At the r²SCAN level, Y$_{6}$Nb$_{3}$C$_{8}$ in P-31m shows a cell volume V (Z = 1) of 255.0 Å³ and a volume per atom of 15.00 Å³.

At the r²SCAN level, Fe$_{3}$B$_{2}$ in P4/mbm shows a cell volume V (Z = 2) of 88.20 Å³.

According to r²SCAN, Li$_{4}$PbGeO$_{6}$ in C2 has a cell volume V (Z = 2) of 233.8 Å³ and a volume per atom of 9.740 Å³.

According to r²SCAN, ThSi2-type ErSi$_{2}$ has a cell volume V of 224.2 Å³ and a number of atoms in the cell of 12.

According to r2SCAN+D3(BJ), In$_{2}$TeS$_{4}$ in C2/m has a cell volume V of 364.0 Å³, a number of formula units Z of 2 and a volume per atom of 26.00 Å³.

According to N12-SX, Ag7Cu in Fm-3m has a cell volume V of 539.6 Å³ and a number of formula units Z of 4.

At the r²SCAN level, NaLiLa4Co2O12 in P-1 shows a cell volume V of 235.6 Å³ and a number of atoms in the cell of 20.

At the r2SCAN+rVV10 level, Sr$_{2}$PdAs$_{2}$ in C2/m shows a cell volume V (20 atoms) of 509.4 Å³.

At the PBEsol level, β′-TiNi$_{2}$Al shows a cell volume V (Z = 4) of 198.0 Å³.

At the PBEsol level, AgAl$_{3}$AsPTe$_{2}$ in I2$_{1}$2$_{1}$2$_{1}$ shows a cell volume V (32 atoms) of 815.3 Å³ and a volume per atom of 25.48 Å³.

At the PET-OMat-S (machine-learned potential) level, Ga$_{3}$BSb$_{4}$ in R3m shows a cell volume V (hexagonal axes, 24 atoms) of 647.4 Å³.

According to HSE06+D3, Heusler Ni$_{2}$VGa has a cell volume V (16 atoms) of 188.5 Å³.

At the r²SCAN level, wurtzite GaP in P63mc shows a cell volume V (4 atoms) of 82.24 Å³ and a volume per atom of 20.56 Å³.

At the r2SCAN+U level, HfV$_{2}$O$_{5}$ in C2/c shows a cell volume V (32 atoms) of 362.6 Å³.

At the PBEsol level, CuF2 in P42/mnm shows a cell volume V (Z = 2) of 67.19 Å³ and a volume per atom of 11.20 Å³.

At the r²SCAN level, Cu$_{2}$WO$_{5}$ in C2/m shows a cell volume V of 429.8 Å³, a number of atoms in the cell of 32 and a volume per atom of 13.43 Å³.

According to PBE, Ba$_{2}$Ir in P-3m1 has a cell volume V (Z = 1) of 133.8 Å³.

At the LDA level, 1T-TiSe$_{2}$ in P-3m1 shows a cell volume V (Z = 1) of 61.52 Å³.

At the optB88-vdW level, ordered Cd$_{0.5}$Hg$_{0.5}$S in I-42d shows a cell volume V of 428.1 Å³, a number of atoms in the cell of 16 and a volume per atom of 26.76 Å³.

According to r2SCAN+rVV10, KNaLi$_{12}$S$_{7}$ in P-6 has a cell volume V (21 atoms) of 327.0 Å³.

At the rigid-ion Morse (force field) level, ordered Mg$_{0.5}$Zn$_{0.5}$O in P3m1 shows a cell volume V (8 atoms) of 94.74 Å³.

According to LDA, GaAlSb$_{2}$ in C2/m has a cell volume V of 181.2 Å³ and a number of formula units Z of 2.

According to r²SCAN, InBSb$_{2}$ in P-4m2 has a cell volume V (4 atoms) of 103.6 Å³.

At the PET-MAD-S 1.6 (machine-learned potential) level, BeZn$_{5}$Se$_{2}$Te$_{4}$ in P3m1 shows a cell volume V of 307.6 Å³, a number of formula units Z of 1 and a volume per atom of 25.63 Å³.

According to PBEsol, CuAgSr2As2 in P-6m2 has a cell volume V of 137.8 Å³, a number of atoms in the cell of 6 and a volume per atom of 22.97 Å³.

At the PBEsol level, CuPd$_{2}$In in Fm-3m shows a cell volume V of 239.8 Å³ and a number of formula units Z of 4.

According to LDA, fcc Au has a cell volume V of 67.50 Å³ and a number of atoms in the cell of 4.

According to PBEsol, Au$_{2}$SnSTe$_{2}$ in P3m1 has a cell volume V of 138.3 Å³ and a number of atoms in the cell of 6.

At the r2SCAN+U level, BaNiSiO$_{4}$ in Pna2$_{1}$ shows a cell volume V (28 atoms) of 402.9 Å³.

According to r²SCAN, ErTi4N6 in Cmcm has a cell volume V of 458.0 Å³ and a number of atoms in the cell of 44.

At the PBEsol level, BaSr4La in Amm2 shows a cell volume V of 581.8 Å³ and a number of atoms in the cell of 12.

At the r2SCAN+rVV10 level, FrPbF$_{3}$ in Pm-3m shows a cell volume V (5 atoms) of 112.0 Å³.